DFT results

When RuIr₅Ga₄ (space group P4/mmm, no. 123) is calculated with DFT-r2SCAN, the distance to the convex hull is 88 meV atom⁻¹, the atomisation energy per atom is 5.62 eV per atom, the DOS at EF is 0.46 per eV per atom, the unrenormalised electronic heat capacity coefficient is 10.8 mJ/(mol K²), the crystal density is 16 g cm⁻³ and the formation energy per atom including spin-orbit coupling is -0.276 eV per atom. When Ti₃V₂P₃ (space group P6₃/mcm, no. 193) is calculated with DFT-r2SCAN, the distance to the convex hull is 100 meV atom⁻¹, the atomisation energy per atom is 5.31 eV per atom, the DOS at EF is 0.70 per eV per atom, the unrenormalised electronic heat capacity coefficient is 13.12 mJ/(mol K²) and the crystal density is 5.19 g cm⁻³. When La₃ZnSn (space group C2/m, no. 12) is calculated with DFT-r2SCAN, the distance to the convex hull is 89 meV atom⁻¹, the atomisation energy per atom is 3.80 eV per atom, the DOS at EF is 0.74 per eV per atom, the unrenormalised electronic heat capacity coefficient is 8.75 mJ/(mol K²), the crystal density is 6.44 g cm⁻³ and the formation energy per atom including spin-orbit coupling is -0.491 eV per atom. When La₄BiNSe₂ (space group Cmcm, no. 63) is calculated with r2SCAN+rVV10, the distance to the convex hull is 82 meV atom⁻¹, the atomisation energy per atom is 5.52 eV per atom, the DOS at EF is 0.56 per eV per atom, the unrenormalised electronic heat capacity coefficient is 10.48 mJ/(mol K²), the crystal density is 6.70 g cm⁻³ and the formation energy per atom including spin-orbit coupling is -1.811 eV per atom. We ran DFT-r2SCAN on Ca5Pd4 (space group Pnma) and found that its distance to the convex hull is 1 meV atom⁻¹, its atomisation energy per atom is 3.62 eV per atom, its DOS at EF is 0.36 per eV per atom, its unrenormalised electronic heat capacity coefficient is 7.65 mJ/(mol K²) and its crystal density is 4.76 g cm⁻³. We ran DFT-r2SCAN on ZrS (zirconium monosulfide) (space group P6₃/mmc, no. 194) and found that its distance to the convex hull is 104 meV atom⁻¹, its atomisation energy per atom is 6.08 eV per atom, its DOS at EF is 0.42 per eV per atom, its unrenormalised electronic heat capacity coefficient is 1.98 mJ/(mol K²) and its crystal density is 5.78 g cm⁻³. We ran DFT-r2SCAN on La₄RuPt (space group C2/c, no. 15) and found that its distance to the convex hull is 41 meV atom⁻¹, its atomisation energy per atom is 5.19 eV per atom, its DOS at EF is 0.93 per eV per atom, its unrenormalised electronic heat capacity coefficient is 13.20 mJ/(mol K²), its crystal density is 7.35 g cm⁻³ and its formation energy per atom including spin-orbit coupling is -0.565 eV per atom. When ZrPd₈Zn₂ (space group C2/m, no. 12) is calculated with DFT-r2SCAN, the distance to the convex hull is 58 meV atom⁻¹, the atomisation energy per atom is 4.29 eV per atom, the DOS at EF is 0.51 per eV per atom, the unrenormalised electronic heat capacity coefficient is 13.3 mJ/(mol K²) and the crystal density is 10.72 g cm⁻³. We ran r2SCAN+U+rVV10 on InV₂Cl₆ (space group P3̄1m, no. 162) and found that its distance to the convex hull is 81 meV atom⁻¹, its DOS at EF is 0.04 per eV per atom, its unrenormalised electronic heat capacity coefficient is 0.90 mJ/(mol K²) and its crystal density is 3.38 g cm⁻³. When Au₈ZnGe₂ (space group C2/m, no. 12) is calculated with DFT-r2SCAN, the distance to the convex hull is 85 meV atom⁻¹, the atomisation energy per atom is 3.30 eV per atom, the DOS at EF is 0.28 per eV per atom, the unrenormalised electronic heat capacity coefficient is 7.3 mJ/(mol K²), the crystal density is 14.4 g cm⁻³ and the formation energy per atom including spin-orbit coupling is 0.027 eV per atom. When Sc₄Mg₅Zr (space group P4/mmm, no. 123) is calculated with DFT-r2SCAN, the distance to the convex hull is 33 meV atom⁻¹, the atomisation energy per atom is 3.05 eV per atom, the DOS at EF is 0.93 per eV per atom, the unrenormalised electronic heat capacity coefficient is 21.9 mJ/(mol K²) and the crystal density is 2.84 g cm⁻³. We ran DFT-r2SCAN on LaMg2Ga6 (space group Immm) and found that its distance to the convex hull is 47 meV atom⁻¹, its atomisation energy per atom is 3.05 eV per atom, its DOS at EF is 0.31 per eV per atom, its unrenormalised electronic heat capacity coefficient is 6.66 mJ/(mol K²) and its crystal density is 5.45 g cm⁻³.